Simulation summary

1. SrSn₃P₄O₁₆ (space group P2₁, No. 4): PBEsol unit-cell volume 628.3 Å³, number of formula units Z 2
2. TiNa₄S₄ (space group I4̄2m, No. 121): HSE06 unit-cell volume 502.2 Å³, number of atoms in the cell 18, volume per atom 27.90 Å³
3. spinel V₂FeO₄: RPBE unit-cell volume 613.2 Å³, number of atoms in the cell 56
4. CuAl (space group P4/mmm, No. 123): PET-OMat-S (machine-learned potential) (remark: doubtful: it relaxed to a cell whose proportions differ from the given one's by over 8%) unit-cell volume (Z = 1) 26.67 Å³, volume per atom 13.34 Å³
5. GeSn2ZnO4 (space group P4/nmm): rVV10 unit-cell volume 260.9 Å³, number of formula units Z 2, volume per atom 16.31 Å³
6. PtTiHf₂N (space group P4/mmm, No. 123): r2SCAN unit-cell volume (Z = 1) 77.85 Å³
7. TiFe₁₀Ni₇O₂₄ (space group C2/m, No. 12): r2SCAN unit-cell volume 844.2 Å³, number of atoms in the cell 84
8. α-quartz SiO₂ (space group P3₁21, No. 152): PET-OMat-S (machine-learned potential) unit-cell volume (Z = 3) 119.7 Å³, volume per atom 13.30 Å³
9. ThK₂Cs₃P₃ (space group C2/m, No. 12): r2SCAN+rVV10 unit-cell volume (36 atoms) 1455 Å³
10. Al₃Ca₂ (space group Fdd2, No. 43): r2SCAN+D4 unit-cell volume 969.5 Å³, number of atoms in the cell 40, volume per atom 24.24 Å³
11. NbTiTa₂O₈ (space group Imm2, No. 44): PET-OMat-S (machine-learned potential) unit-cell volume (24 atoms) 284.0 Å³
12. TlSbO₃ (space group R3̄, No. 148): r2SCAN unit-cell volume (hexagonal axes, 30 atoms) 548.7 Å³, volume per atom 18.29 Å³
13. Ni₃SiO₅ (space group C2/m, No. 12): r2SCAN+U unit-cell volume 345.2 Å³, number of formula units Z 4
14. Co5Pd3 (space group R3m): PBEsol unit-cell volume (hexagonal axes) 293.1 Å³, number of formula units Z 3
15. LaNiGa2 (space group Cmmm): r2SCAN unit-cell volume 315.8 Å³, number of formula units Z 4
16. Hf2TiO6 (space group P42/mnm): r2SCANh unit-cell volume 211.3 Å³, number of atoms in the cell 18
17. Ba3GeO (space group Pnma): PET-OMAD-S (machine-learned potential) unit-cell volume 599.0 Å³, number of formula units Z 4
18. Pt₃V (space group Fmmm, No. 69): TM unit-cell volume 231.6 Å³, number of atoms in the cell 16
19. Sn₄PdRh₃ (space group Pm, No. 6): r2SCAN unit-cell volume (8 atoms) 151.0 Å³
20. Ir₂N (space group P6₃/mmc, No. 194): r2SCAN+rVV10 unit-cell volume (Z = 2) 70.50 Å³, volume per atom 11.75 Å³
21. Si2GeC (space group P-4m2): r2SCAN unit-cell volume (4 atoms) 60.27 Å³, volume per atom 15.07 Å³
22. LaLiS₂ (space group P3m1, No. 156): r2SCAN unit-cell volume 102.4 Å³, number of atoms in the cell 4
23. Cu₃SiO₄ (space group Cccm, No. 66): r2SCAN+U+rVV10 unit-cell volume 395.2 Å³, number of formula units Z 4
24. Sr₂Ge₂TeO₉ (space group I222, No. 23): r2SCAN unit-cell volume 753.2 Å³, number of formula units Z 4, volume per atom 13.45 Å³
25. cubic PuBaO₃: r2SCAN+rVV10 unit-cell volume 83.90 Å³, number of formula units Z 1
26. ZrNa₂Ge₂O₇ (space group P1̄, No. 2): r2SCAN unit-cell volume 322.8 Å³, number of atoms in the cell 24
27. In₃SbTe₆ (space group Pm, No. 6): rev-vdW-DF2 unit-cell volume 314.4 Å³, number of formula units Z 1
28. Cu₆Ir (space group R3̄m, No. 166): PBEsol unit-cell volume (hexagonal axes, 21 atoms) 250.5 Å³, volume per atom 11.93 Å³
29. CuCoW₂Nb₄ (space group R3̄m, No. 166): HISS unit-cell volume (hexagonal axes, 24 atoms) 384.3 Å³
30. Cu₂CaSrO₄ (space group I4/mmm, No. 139): r2SCAN unit-cell volume 200.3 Å³, number of formula units Z 2, volume per atom 12.52 Å³
31. SnZnCu₂Se₄ (space group I4̄2m, No. 121): LDA unit-cell volume 354.4 Å³, number of formula units Z 2
32. AgCsO (space group I4/mmm, No. 139): SevenNet-l3i5 (machine-learned potential) unit-cell volume 688.0 Å³, number of formula units Z 8